1. Cu2HfIn (Fm-3m): r2SCAN bulk modulus 136 GPa
2. La6GeTe3S2 (C2/m), uniaxial strain ∥ [010]: +1.2%: EV93 density of states within about 0.4 eV of the Fermi level 0.513 states/eV per atom
3. Ag3AsSe4 (P-43m): r2SCAN+rVV10 band centre from the Fermi level (filled shells, Se 4p) -3.07 eV
4. α-quartz SiO2, P_{Si}-C_{O} pair: HSE06 transition level above valence band (+1/0) 3.22 eV
5. AcRhTeO6 (P312): r2SCAN shear modulus 50.0 GPa, Young's modulus 134 GPa, Poisson ratio 0.34, density 7.11 g/cm³, hydrostatic bulk modulus 139 GPa, universal anisotropy index 0.91
6. BaCuFeF6 (P21/c): r2SCAN+U density 4.76 g/cm³, energy above competing phases 78 meV/atom
7. Ca5Ta4O15 (P-3c1): HSE06 calculated band gap 4.9 eV
8. Mg2Hg2Te3I2 (I-4m2): r2SCAN+rVV10 density 5.51 g/cm³, energy above competing phases 38 meV/atom, cohesive energy 2.40 eV/atom
9. SrCaNI (P-3m1), (0001) in-plane biaxial strain of -1.5%: PBE0+SOC calculated smallest direct gap 3.669 eV
10. Cd8Se5Te3 (P3m1), V_{Se}^{0} (site 4 of 5), calculated in a cell of 48 atoms: DD-r2SCANH calculated widest gap near the Fermi level 1.358 eV, calculated gap between filled and empty levels 1.358 eV
11. LaNi2Zn2 (I4/mmm): r2SCAN absorption of a small sphere in water (400 to 700 nm) 15 μm²/μm³, absorption of a small sphere in water (700 to 1350 nm) 5.3 μm²/μm³
12. Al2BiAs (I-42d), pair: As Bi: a learned potential cost of the cheapest exchange of two atoms by a learned potential, in cells that it relaxed and DFT didn't 0.20 eV, height of the lowest other order in the smallest cells, or in any if it lies clearly below the crystal, by a learned potential, in cells that it relaxed and DFT didn't 9 meV per atom